First-principles data

Task: estimate the EAM (force field) result for the Pt-Ag compound PtAg₃ [I4/mmm].
Answer: unit cell volume 126.8 Å³, number of atoms in the cell 8 and volume per atom 15.85 Å³

Q: What does r2SCAN+rVV10 give for the yttrium nitride Y₂N [P-3m1]?
A: The cell volume is 62.76 Å³ and the number of atoms in the cell is 3.

Q: What does PET-OMat-S (machine-learned potential) give for the titanium iridium silicide TiIrSi₂ [Pmc2₁]?
A: The unit cell volume (8 atoms) is 114.9 Å³.

Q: What does r2SCAN meta-GGA give for GdRh3B [Pm-3m]?
A: The unit-cell volume is 73.70 Å³ and the number of atoms in the cell is 5.

Task: estimate the MACE-MPA-0 (machine-learned potential) result for the titanium zinc silicide TiZn₂Si [P4/mmm].
Answer: volume of the unit cell 57.33 Å³, number of formula units Z 1 and volume per atom 14.33 Å³

Task: estimate the OFR2 result for Hf₂N (dihafnium nitride) [R-3m].
Answer: unit cell volume (hexagonal axes, 9 atoms) 136.8 Å³ and volume per atom 15.20 Å³

Q: What does BEEF-vdW give for beta-SbO2 [C2/c]?
A: The volume of the conventional unit cell (24 atoms) is 322.1 Å³.

Q: What does r2SCAN meta-GGA give for KNa2CuO2 [I4mm]?
A: The conventional cell volume is 201.0 Å³, the number of formula units Z is 2 and the volume per atom is 16.75 Å³.

Task: estimate the r2SCAN+rVV10 result for the lanthanum bismuth sulfide La₃BiS₆ [R-3].
Answer: unit-cell volume (hexagonal axes) 1763 Å³, number of atoms in the cell 60 and volume per atom 29.39 Å³

Task: estimate the DFT-LDA result for the La-Ag-Cu-In compound LaAgCuIn₃ [P-6m2].
Answer: unit cell volume 128.8 Å³ and number of atoms in the cell 6

Task: estimate the r2SCAN meta-GGA result for the Ni-Cu-Al compound NiCu₆Al₈ [Pm-3m].
Answer: volume of the unit cell 199.5 Å³ and number of atoms in the cell 15

Q: What does SOGGA11 give for BaTiP₂O₈ [P-3m1]?
A: The cell volume (12 atoms) is 190.0 Å³ and the volume per atom is 15.83 Å³.

Task: estimate the LAK result for In₃NPSb [P3m1].
Answer: unit-cell volume (Z = 1) 156.7 Å³ and volume per atom 26.12 Å³

Q: What does HSE06+D3 give for the bismuth manganese oxide BiMn₂O₅ [Pbam]?
A: The unit cell volume is 362.2 Å³ and the number of atoms in the cell is 32.

Q: What does r2SCAN+rVV10 give for ScNb₃Si₄Se₄ [P4mm]?
A: The conventional cell volume is 222.1 Å³ and the number of atoms in the cell is 12.

Q: What does r2SCAN meta-GGA give for the Mn-Ga-Al-Sn compound Mn₈Ga₂Al₇Sn [P4/nmm]?
A: The unit cell volume (36 atoms) is 540.0 Å³ and the volume per atom is 15.00 Å³.

Q: What does r2SCAN meta-GGA give for the lanthanum platinum germanide LaPt₂Ge₂ [I4/mmm]?
A: The unit cell volume (10 atoms) is 196.7 Å³.

Q: What does rev-vdW-DF2 give for AlB5As6 [Amm2]?
A: The volume of the conventional unit cell is 464.8 Å³, the number of atoms in the cell is 24 and the volume per atom is 19.36 Å³.

Q: What does r2SCANh give for the lithium zinc tantalum oxide LiZnTaO₄ [Imma]?
A: The volume of the conventional unit cell (Z = 4) is 305.5 Å³.

Task: estimate the DFT (PBEsol) result for Ca₄SnSiO₈ [Cmmm].
Answer: cell volume 335.8 Å³ and number of formula units Z 2

Q: What does r2SCAN+rVV10 give for TaSe₃ (tantalum triselenide) [P2₁/m]?
A: The volume of the conventional unit cell is 349.4 Å³, the number of atoms in the cell is 16 and the volume per atom is 21.84 Å³.

Task: estimate the r2SCAN meta-GGA result for MnHgS2 [P3m1].
Answer: volume of the conventional unit cell (12 atoms) 289.1 Å³

Task: estimate the r2SCAN+D3(BJ) result for Y₄PSbBi₂ [P2/m].
Answer: cell volume V (8 atoms) 227.0 Å³

Q: What does SevenNet-0 (machine-learned potential) give for the La-Y-Cu compound LaYCu₄ [F-43m]?
A: The unit-cell volume is 433.6 Å³ and the number of atoms in the cell is 24.